L12 LaPb3 (space group Pm-3m) was studied in PBE, where its unit-cell volume (Z = 1) equals 123.4 Å³ and its volume per atom equals 30.84 Å³.